Simulation summary

| formula | symmetry | theory | free-carrier plasma frequency [eV] | root-mean-square Fermi velocity [×10⁵ m/s] | product of resistivity and mean free path [×10⁻¹⁶ Ω m²] | ωp,min [eV] | ωp,max [eV] | product of bulk resistivity and mean free path (ρ0λ) along the optimal axis [×10⁻¹⁶ Ω m²] |
|---|---|---|---|---|---|---|---|---|
| ZnRu₂Y₂ | Immm, #71 | r2SCAN | 4.53 | 4.81 | 12.4 | 3.48 | 5.55 | 9.00 |
| IrYLa₂ | Pnma, #62 | r2SCAN | 1.99 | 2.31 | 31.1 | 1.87 | 2.06 | 28.7 |